DFT results

- orthorhombic P4ON6 (Pnnm), C substituting for O (C_O): HSE06 hybrid DFT ε(1+/0) − Ev 0.48 eV, Ec − ε(1+/0) 5.54 eV, ε(0/1-) − Ev 2.78 eV, Ec − ε(0/1-) 3.24 eV, ε(1-/2-) − Ev 4.04 eV, Ec − ε(1-/2-) 1.98 eV
- melt-quenched amorphous Al40O60, Se substituting for O (Se_O), mean of the individual site values: r2SCAN meta-GGA (remark: the same calculation in HSE06 failed its lab check; a learned potential made the glass) ε(2+/1+) − Ev 1.00 eV, ε(1+/0) − Ev 0.91 eV, ε(0/1-) − Ev 4.69 eV, ε(2+/0) − Ev 0.96 eV
- tetragonal BaAl2Te4 (P4/nbm), H in an interstitial position (H_i): DD-RSH-CAM ε(1+/1-) − Ev 1.74 eV, Ec − ε(1+/1-) 0.86 eV
- Sr2TiO(PO4)2 (Cc), Al on Ti's site: r2SCAN with HSE06 band edges (remark: further charges may be stable) ε(0/1-) − Ev 1.57 eV, Ec − ε(0/1-) 2.97 eV
- rhombohedral Al2(CN2)3 (R-3c), antisite Al on the N sublattice (Al_N): r2SCAN with HSE06 band edges (remark: further charges may be stable) ε(1+/0) − Ev 2.94 eV, Ec − ε(1+/0) 1.23 eV
- monoclinic Cu2Al2TeSe3 (C2), F substituting for Te (F_Te): r2SCAN with HSE06 band edges ε(1+/1-) − Ev 1.54 eV, Ec − ε(1+/1-) 0.55 eV
- CdZnTe2 (R3m), interstitial H: HSE06 hybrid DFT ε(1+/1-) − Ev 1.01 eV, Ec − ε(1+/1-) 0.67 eV
- ZnInGaO4 (R3m), Ca on In's site: r2SCAN with HSE06 band edges (remark: further charges may be stable) ε(0/1-) − Ev 0.65 eV, Ec − ε(0/1-) 2.36 eV